DFT results

Q: What does DFT (r2SCAN) give for Sm2Zr2O7 (Fd-3m, cubic)?
A: The volume is 13.6 Å³/atom.